Simulation summary

compound & space group & method & energy above hull [meV/atom] & cohesive energy [eV/atom] & states at Fermi level [per eV per atom] & unenhanced Sommerfeld coefficient [mJ/(mol K²)] & density [g/cm³] & formation energy with spin-orbit coupling [eV/atom] \\
\hline
tetragonal Sr$_2$MnPd$_3$Sb$_4$ & P-4m2 & DFT (r2SCAN) & 4 & 3.72 & 0.31 & 7.4 & 7.24 & -0.785 \\
Mg3HfNi8 & R3m & DFT (r2SCAN) & 4 & 4.33 & 0.76 & 21.6 & 7.73 & -0.271 \\